First-principles data

Ba$_{4}$Ag$_{2}$Au in C2/m / r²SCAN / N(E$_{F}$) with SOC: 0.75 per eV per atom
TaV2Mn3 in P4/mmm / r²SCAN / N(E$_{F}$) with SOC: 0.42 per eV per atom / atomization energy per atom with SOC: 4.57 eV per atom
Ti5ZnSn3 in P63/mcm / r²SCAN / N(E$_{F}$) with SOC: 0.61 per eV per atom
Sc$_{6}$Sb$_{5}$Se in C2/m / r²SCAN / N(E$_{F}$) with SOC: 0.23 per eV per atom
La2RhIr3 in R-3m / r²SCAN / N(E$_{F}$) with SOC: 0.49 per eV per atom / atomization energy per atom with SOC: 6.12 eV per atom
La$_{4}$AuZn in Pnma / r²SCAN / N(E$_{F}$) with SOC: 0.98 per eV per atom
Y$_{3}$Mg$_{3}$Pt$_{2}$Ga in P-62m / r²SCAN / N(E$_{F}$) with SOC: 0.70 per eV per atom
Pt$_{7}$Cu in Fm-3m / r²SCAN / N(E$_{F}$) with SOC: 1.24 per eV per atom / atomization energy per atom with SOC: 5.07 eV per atom
Hf2NbGe6 in C222 / r²SCAN / N(E$_{F}$) with SOC: 0.27 per eV per atom
ScMgZrIr in F-43m / r²SCAN / N(E$_{F}$) with SOC: 0.18 per eV per atom / atomization energy per atom with SOC: 4.96 eV per atom
LiGdAu$_{2}$ in P6$_{3}$/mmc / r²SCAN / N(E$_{F}$) with SOC: 0.50 per eV per atom
Zr3Rh2Au3 in P-62m / r²SCAN / N(E$_{F}$) with SOC: 0.58 per eV per atom
Ni2RhIrAl4 in R-3m / r²SCAN / N(E$_{F}$) with SOC: 0.62 per eV per atom / atomization energy per atom with SOC: 5.23 eV per atom
ScHfZnGa in P4mm / r²SCAN / N(E$_{F}$) with SOC: 0.25 per eV per atom
La4Sn5Si2 in P2/m / r²SCAN / N(E$_{F}$) with SOC: 0.37 per eV per atom
Y$_{3}$Au$_{5}$Al$_{6}$ in Pmmn / r²SCAN / N(E$_{F}$) with SOC: 0.38 per eV per atom
La2Co3IrSi4 in P-4m2 / r²SCAN / N(E$_{F}$) with SOC: 0.44 per eV per atom / atomization energy per atom with SOC: 5.43 eV per atom
ordered RhSn$_{0.5}$Ge$_{0.5}$ in P2$_{1}$/c / r²SCAN / N(E$_{F}$) with SOC: 0.43 per eV per atom
ordered Ta$_{3}$W$_{1.5}$Mo$_{0.5}$ in P2$_{1}$/m / r²SCAN / N(E$_{F}$) with SOC: 0.91 per eV per atom
La$_{5}$Zn$_{4}$Sn in P4/mmm / r²SCAN / N(E$_{F}$) with SOC: 0.78 per eV per atom
WNi$_{2}$Rh in Pmmn / r²SCAN / N(E$_{F}$) with SOC: 0.86 per eV per atom / atomization energy per atom with SOC: 5.60 eV per atom
Hf$_{3}$NbMn$_{4}$ in Pmmm / r²SCAN / N(E$_{F}$) with SOC: 0.85 per eV per atom / atomization energy per atom with SOC: 4.66 eV per atom
La$_{8}$Rh$_{3}$Ir in Cm / r²SCAN / N(E$_{F}$) with SOC: 0.92 per eV per atom / atomization energy per atom with SOC: 4.99 eV per atom
HfTa$_{5}$C$_{5}$ in C2/m / r²SCAN / N(E$_{F}$) with SOC: 0.27 per eV per atom / atomization energy per atom with SOC: 8.19 eV per atom